Calculated properties

| Formula | Space group | Functional | Energy above hull [meV/atom] | Cohesive energy [eV/atom] | States at Fermi level [per eV per atom] | Unenhanced Sommerfeld coefficient [mJ/(mol K²)] | Density [g/cm³] | Formation energy with spin-orbit coupling [eV/atom] |
|---|---|---|---|---|---|---|---|---|
| Ta3W | P4/mmm | DFT-r2SCAN | 28 | 7.99 | 0.99 | 9.36 | 17.35 | -0.034 |